SevenNet-0 (machine-learned potential) gives Ta2NbC3 (Immm) a volume of the conventional unit cell (12 atoms) of 135.8 Å³ and a volume per atom of 11.32 Å³.

r2SCAN predicts that Tl2ThSnS4 (P2/m) has a volume of the conventional unit cell (Z = 1) of 225.8 Å³.

r2SCAN predicts that MnAg2 (Immm) has a volume of the conventional unit cell of 100.3 Å³ and a number of formula units Z of 2.

GFN1-xTB (tight binding) gives WS2 (P6_3/mmc) a volume of the conventional unit cell (6 atoms) of 102.5 Å³.

SevenNet-0 (machine-learned potential) predicts that CaSbAsO6 (P312) has a volume of the conventional unit cell of 116.6 Å³ and a number of formula units Z of 1.

r²SCAN+rVV10 predicts that Li2PtO3 (C2/m) has a volume of the conventional unit cell of 219.6 Å³ and a number of formula units Z of 4.

r2SCAN gives InPO4 (I4_1/amd) a volume of the conventional unit cell (Z = 4) of 264.2 Å³ and a volume per atom of 11.01 Å³.

r2SCAN gives Ta3Nb4Co6 (R-3m) a volume of the conventional unit cell (hexagonal axes) of 548.8 Å³ and a number of formula units Z of 3.

r²SCAN+rVV10 predicts that Au2ZrOSe4 (P6_3/mmc) has a volume of the conventional unit cell (16 atoms) of 311.2 Å³ and a volume per atom of 19.45 Å³.

MACE-MPA-0 (machine-learned potential) gives Zr8O13 (R-3) a volume of the conventional unit cell (hexagonal axes, 63 atoms) of 917.3 Å³.

r2SCAN gives Rh3B (Cmcm) a volume of the conventional unit cell of 191.7 Å³, a number of formula units Z of 4 and a volume per atom of 11.98 Å³.

HSE06 predicts that Ti4GaIn (P-6m2) has a volume of the conventional unit cell of 102.7 Å³, a number of formula units Z of 1 and a volume per atom of 17.12 Å³.

r2SCAN gives Li3Hg (Pm-3m) a volume of the conventional unit cell (Z = 1) of 70.24 Å³.

PET-MAD-S 1.6 (machine-learned potential) gives V3MoN2 (P3m1) a volume of the conventional unit cell of 64.43 Å³ and a number of atoms in the cell of 6.

BLYP gives Hf3Si2 (P4/mbm) a volume of the conventional unit cell (10 atoms) of 187.7 Å³.

PET-MAD-S 1.6 (machine-learned potential) predicts that V8AlGa3 (Immm) has a volume of the conventional unit cell of 331.6 Å³ and a number of formula units Z of 2.

r2SCAN predicts that In4N3P (Cm) has a volume of the conventional unit cell of 285.3 Å³ and a number of formula units Z of 2.

PBEsol gives CsHgBr3 (P6_3/mmc) a volume of the conventional unit cell (Z = 2) of 346.0 Å³.

r2SCAN predicts that tetragonal Mo2B has a volume of the conventional unit cell of 145.7 Å³, a number of formula units Z of 4 and a volume per atom of 12.14 Å³.

r²SCAN+rVV10 gives Li14MgAu (Amm2) a volume of the conventional unit cell (Z = 2) of 610.6 Å³.

r2SCAN predicts that Sr6Pd2N (P2_1/c) has a volume of the conventional unit cell of 585.7 Å³, a number of formula units Z of 2 and a volume per atom of 32.54 Å³.

r²SCAN+rVV10 predicts that RbInO (C2/m) has a volume of the conventional unit cell (12 atoms) of 292.4 Å³.

r2SCAN predicts that Cs3K2IrO6 (C2/m) has a volume of the conventional unit cell of 467.8 Å³ and a number of formula units Z of 2.

r2SCAN gives Yb2Pd2Cd (P4/mbm) a volume of the conventional unit cell (Z = 2) of 217.4 Å³.

PET-OMat-S (machine-learned potential) predicts that MoFeIrGe (F-43m) (remark: not the ground state) has a volume of the conventional unit cell of 224.7 Å³ and a number of formula units Z of 4.

PBEsol gives PdAuSn6Sb2 (C2) a volume of the conventional unit cell of 485.6 Å³ and a number of formula units Z of 2.

PET-OMat-S (machine-learned potential) gives Cu2HfSTe2 (C2/m) a volume of the conventional unit cell (Z = 4) of 562.5 Å³.

PET-OMat-S (machine-learned potential) gives InAl2P3 (P3m1) a volume of the conventional unit cell (6 atoms) of 135.6 Å³ and a volume per atom of 22.60 Å³.

r²SCAN+U gives Sr4Fe4O11 (C2/m) a volume of the conventional unit cell of 467.8 Å³, a number of atoms in the cell of 38 and a volume per atom of 12.31 Å³.

r2SCAN gives TaWC2 (Imm2) a volume of the conventional unit cell of 174.9 Å³ and a number of atoms in the cell of 16.

PBEsol gives BeZn3Se2STe (Cm) a volume of the conventional unit cell of 342.2 Å³, a number of atoms in the cell of 16 and a volume per atom of 21.39 Å³.

r2SCAN predicts that PdAu6In (Amm2) has a volume of the conventional unit cell (16 atoms) of 280.6 Å³ and a volume per atom of 17.54 Å³.